crystal, symmetry, method, result
HgBi2O4, P21/c, r2SCAN+D4, volume of the unit cell (14 atoms) 251.3 Å³; volume per atom 17.95 Å³
OsCa3LiO6, R-3c, PBEsol, "unit cell volume (hexagonal axes, 66 atoms) 781.4 Å³"
Sn4C2AsSe, P-6m2, PBEsol, conventional cell volume 147.4 Å³; number of formula units Z 1; volume per atom 18.43 Å³
MoWCd2N4, P-6m2, PET-OMat-S (machine-learned potential), unit cell volume 92.15 Å³; number of formula units Z 1
Cu4AgNb, F-43m, r2SCAN, cell volume V (Z = 4) 319.1 Å³
NaOH, Amm2, r2SCAN+rVV10, conventional cell volume 56.04 Å³; number of formula units Z 2; volume per atom 9.340 Å³
InZn2La4, R-3m, SG4, unit cell volume (hexagonal axes) 592.1 Å³; number of formula units Z 3; volume per atom 28.20 Å³
SrHN, I4mm, r2SCANh, unit-cell volume (Z = 2) 85.81 Å³
NiPtRu4, P3m1, r2SCAN+rVV10, cell volume V 79.74 Å³; number of atoms in the cell 6
YScAl3, Pmmn, r2SCAN, conventional cell volume 216.9 Å³; number of atoms in the cell 10; volume per atom 21.69 Å³
Al4P2AsSb, Pm, PBEsol, conventional cell volume 185.0 Å³; number of atoms in the cell 8
Sn2Cd2GeO8, C2/m, PBEsol, conventional cell volume 357.2 Å³; number of formula units Z 2